DFT results

wülfingite (Zn(OH)2) / DFT-r2SCAN / unit-cell volume 209.4 Å³ / number of atoms in the cell 20 / volume per atom 10.47 Å³
rhombohedral bismuth ruthenium iron oxide (Bi2RuFeO6) (space group R-3m) / DFT-r2SCAN / conventional cell volume (hexagonal axes, Z = 3) 386.8 Å³
B2 ScAl / DFT-PBEsol / cell volume V 37.42 Å³ / number of formula units Z 1
rhombohedral sodium indium selenide (NaInSe2) (space group R-3m) / optB88-vdW / volume of the conventional unit cell (hexagonal axes, 12 atoms) 298.8 Å³
monoclinic strontium vanadium antimonide (Sr3VSb3) (space group C2/m) / DFT-HSE06 / unit cell volume (28 atoms) 994.3 Å³
tetragonal K2HgGeS4 (space group I-42m) / HSEsol / unit cell volume 385.3 Å³ / number of atoms in the cell 16
orthorhombic intermetallic Fe3Ni3Pt8In2 (space group Fmm2) / DFT-r2SCAN / cell volume V (64 atoms) 927.3 Å³
tetragonal copper tungsten silicide (Cu5WSi4) (space group P4/mmm) / BLYP / volume of the conventional unit cell 144.9 Å³ / number of atoms in the cell 10 / volume per atom 14.49 Å³
trigonal barium zirconium tungsten oxide (BaZrWO6) (space group P312) / MS1 / unit cell volume (9 atoms) 145.1 Å³
rhombohedral Hf2Ta7C8O2 (space group R-3m) / r2SCAN+rVV10 / cell volume V (hexagonal axes, Z = 3) 658.9 Å³ / volume per atom 11.56 Å³
tetragonal magnesium tin oxide (MgSnO2) (space group P4mm) / rev-vdW-DF2 / unit-cell volume 71.81 Å³ / number of formula units Z 1
alpha-Zr / DFT-PBE / unit cell volume (2 atoms) 46.80 Å³ / volume per atom 23.40 Å³
HgTe2 (space group P3221) / r2SCAN+rVV10 / volume of the conventional unit cell (Z = 3) 289.5 Å³
ZnCdS2 (space group Pmc21) / DFT-PBEsol / conventional cell volume (8 atoms) 174.5 Å³ / volume per atom 21.81 Å³
tetragonal intermetallic Ta2Ni3 (space group P4/nmm) / PET-OMat-S (machine-learned potential) / volume of the conventional unit cell 137.3 Å³ / number of formula units Z 2
rhombohedral ZnSiSb2 (space group R3m) / PET-OMAD-S (machine-learned potential) / volume of the unit cell (hexagonal axes) 327.0 Å³ / number of atoms in the cell 12 / volume per atom 27.25 Å³
Rb4Mg3F10 (space group I4/mmm) / DFT-r2SCAN / unit cell volume 494.0 Å³ / number of atoms in the cell 34
Ba2PbO3 (space group P2) / r2SCAN+rVV10 / unit cell volume (Z = 2) 241.6 Å³ / volume per atom 20.13 Å³
SrTaP2O8 (space group C2/m) / DFT-r2SCAN / volume of the unit cell 326.3 Å³ / number of atoms in the cell 24
hexagonal Li3Sb / PET-MAD-S 1.6 (machine-learned potential) / conventional cell volume 157.0 Å³ / number of formula units Z 2
monoclinic BiBr2I (space group C2/m) / MACE-MPA-0+D3(BJ) (machine-learned potential) / cell volume V 624.9 Å³ / number of formula units Z 4
Cd2SeTe (space group Pmmn) / DFT-HSE06 / cell volume 206.5 Å³ / number of atoms in the cell 8
cubic zirconium ruthenium telluride (ZrRuTe) (space group F-43m) / DFT-PBE / unit-cell volume 252.2 Å³ / number of atoms in the cell 12
tetragonal intermetallic Ta3Nb4In (space group P4/mmm) / DFT-r2SCAN / volume of the conventional unit cell (8 atoms) 147.4 Å³
B2 GdAl (space group Pm-3m) / DFT-PBEsol / conventional cell volume 45.96 Å³ / number of formula units Z 1
tetragonal barium lanthanum manganese oxide (BaLaMnO4) (space group I4mm) / DFT-r2SCAN / conventional cell volume 200.7 Å³ / number of formula units Z 2
tetragonal intermetallic WCu (space group P4/nmm) / PET-MAD-S 1.6 (machine-learned potential) / volume of the conventional unit cell (4 atoms) 56.43 Å³
orthorhombic intermetallic PdAu3 (space group Fmmm) / r2SCAN+SOC / volume of the conventional unit cell (Z = 4) 266.9 Å³
tetragonal copper beryllium aluminum selenide (CuBe2AlSe4) (space group I-4) / DFT-r2SCAN / unit-cell volume (Z = 2) 308.2 Å³
Ba2GeAs2 (space group P21/c) / DFT-r2SCAN / unit cell volume (20 atoms) 637.2 Å³ / volume per atom 31.86 Å³
trigonal intermetallic Y2Zn6Sn (space group P-3m1) / DFT-PBEsol / unit cell volume (Z = 1) 163.3 Å³ / volume per atom 18.14 Å³
InPS2Te2 (space group C2) / PBE+D3(BJ) / unit cell volume 351.5 Å³ / number of atoms in the cell 12